Computed values

Task: estimate the DFT (r2SCAN) result for the (201) surface of ThRh2As [Pnma].
Answer: r2SCAN-calculated energy of nondissociative adsorption of CH4 -0.23 eV